Computed values

Within PBE0, a complex of N at the O position and Hf at the Al position in corundum (alumina) (remark: Hf_Al–N_O(+4) may not be converged) is found to have a binding energy Eb (Hf_Al• + N_O••• → (Hf_Al-N_O)••••, isolated defects minus complex) of -1.28 eV.